{"compound": "SrGe4", "space_group": "R-3m, No. 166", "method": "DFT (r2SCAN)", "volume of the unit cell (hexagonal axes) [Å³]": 369.3, "number of atoms in the cell": 15}
{"compound": "Bi2CoSnO6", "space_group": "P21/c, No. 14", "method": "r2SCAN+U+rVV10", "volume of the unit cell (20 atoms) [Å³]": 254.2}
{"compound": "MoReS3Se", "space_group": "Pmm2, No. 25", "method": "rev-vdW-DF2", "volume of the unit cell [Å³]": 218.5, "number of formula units Z": 2}
{"compound": "Ag2CdSiSe2S2", "space_group": "Pc, No. 7", "method": "DFT (r2SCAN)", "volume of the unit cell (Z = 2) [Å³]": 383.8, "volume per atom [Å³]": 23.99}
{"compound": "FePdB2", "space_group": "Imma, No. 74", "method": "DFT-PBEsol", "volume of the unit cell [Å³]": 142.5, "number of atoms in the cell": 16}
{"compound": "body-centered cubic tantalum", "method": "RPBE", "volume of the unit cell [Å³]": 37.23, "number of atoms in the cell": 2}
{"compound": "Hf3Co2Zn3", "space_group": "P-62m, No. 189", "method": "DFT (r2SCAN)", "volume of the unit cell [Å³]": 129.2, "number of formula units Z": 1, "volume per atom [Å³]": 16.15}
{"compound": "Cd6SSe4Te", "space_group": "C2", "method": "DFT (r2SCAN)", "volume of the unit cell [Å³]": 700.9, "number of atoms in the cell": 24}
{"compound": "Hf2TiVO8", "space_group": "Cm", "method": "DFT-PBE", "volume of the unit cell (24 atoms) [Å³]": 321.7, "volume per atom [Å³]": 13.41}
{"compound": "CsAuSn15Te15", "space_group": "P1", "method": "DFT (r2SCAN)", "volume of the unit cell (Z = 1) [Å³]": 1068}
{"compound": "LaNi2Ga", "space_group": "P63/mmc, No. 194", "method": "DFT-PBEsol", "volume of the unit cell [Å³]": 141.4, "number of atoms in the cell": 8}
{"compound": "BaSrFe4O8", "space_group": "P-31m, No. 162", "method": "rigid-ion Morse (force field)", "remark": "not the ground state; doubtful: it relaxed to a cell whose proportions differ from the given one's by over 8%", "volume of the unit cell (14 atoms) [Å³]": 198.6}
{"compound": "Sr2PbHfO6", "space_group": "Fm-3m, No. 225", "method": "SevenNet-l3i5 (machine-learned potential)", "volume of the unit cell (Z = 4) [Å³]": 596.1}
{"compound": "BaEu2Zr2Te7", "space_group": "Cccm", "method": "PBE+U", "volume of the unit cell (Z = 4) [Å³]": 1763}
{"compound": "MnV", "space_group": "Pm-3m, No. 221", "method": "DFT-PBEsol", "volume of the unit cell [Å³]": 22.84, "number of atoms in the cell": 2}
{"compound": "Fe2Ir4GaAl", "space_group": "P4/mmm, No. 123", "method": "r2SCAN-L", "volume of the unit cell [Å³]": 110.2, "number of formula units Z": 1, "volume per atom [Å³]": 13.77}
{"compound": "ordered Ge0.25Si0.75O2", "space_group": "C2, No. 5", "method": "rigid-ion Morse (force field)", "volume of the unit cell (24 atoms) [Å³]": 347.7}
{"compound": "Zn2TiSnO6", "space_group": "R3, No. 146", "method": "DFT (r2SCAN)", "volume of the unit cell (hexagonal axes, Z = 3) [Å³]": 321.6}
{"compound": "La2ZrScGe2", "space_group": "Immm, No. 71", "method": "DFT-PBEsol", "volume of the unit cell (Z = 2) [Å³]": 295.0}
{"compound": "Ba2Pt3O4Cl2", "space_group": "I4/mmm, No. 139", "method": "DFT-PBE", "volume of the unit cell [Å³]": 492.6, "number of atoms in the cell": 22, "volume per atom [Å³]": 22.39}
{"compound": "Sr3AlN3", "space_group": "P63/m, No. 176", "method": "PET-OMat-S (machine-learned potential)", "volume of the unit cell [Å³]": 273.9, "number of formula units Z": 2}
{"compound": "TaNb3B4", "space_group": "Cm, No. 8", "method": "DFT (r2SCAN)", "volume of the unit cell [Å³]": 181.9, "number of formula units Z": 2}
{"compound": "SrZn", "space_group": "Cmcm", "method": "DFT-PBEsol", "volume of the unit cell (8 atoms) [Å³]": 240.5}
{"compound": "WIr", "space_group": "Cmmm", "method": "DFT-PBEsol", "volume of the unit cell (Z = 4) [Å³]": 119.0, "volume per atom [Å³]": 14.88}
{"compound": "Ir2Ni", "space_group": "Fmmm, No. 69", "method": "MACE-MPA-0 (machine-learned potential)", "volume of the unit cell (Z = 4) [Å³]": 161.4, "volume per atom [Å³]": 13.45}
{"compound": "CuBi3O6", "space_group": "P2/m, No. 10", "method": "hybrid DFT (HSE06)", "volume of the unit cell [Å³]": 146.4, "number of atoms in the cell": 10}
{"compound": "SrLuCuS3", "space_group": "Cmcm, No. 63", "method": "HSEsol", "volume of the unit cell (Z = 4) [Å³]": 492.5}
{"compound": "CdFe2O(PO4)2", "space_group": "Pnma", "method": "r2SCAN+U", "volume of the unit cell (Z = 4) [Å³]": 659.7}
{"compound": "RaBa2TiS5", "space_group": "I4/mcm", "method": "r2SCAN+rVV10", "volume of the unit cell (36 atoms) [Å³]": 1003, "volume per atom [Å³]": 27.85}
{"compound": "Ca3Zn5Ge", "space_group": "Imm2", "method": "DFT (r2SCAN)", "volume of the unit cell (36 atoms) [Å³]": 739.8, "volume per atom [Å³]": 20.55}
{"compound": "Au2GeSe3", "space_group": "Cmc21, No. 36", "method": "r2SCAN+D3(BJ)", "volume of the unit cell [Å³]": 615.4, "number of formula units Z": 4}
{"compound": "LiScPb2O6", "space_group": "R3, No. 146", "method": "DFT (r2SCAN)", "volume of the unit cell (hexagonal axes, 30 atoms) [Å³]": 376.6}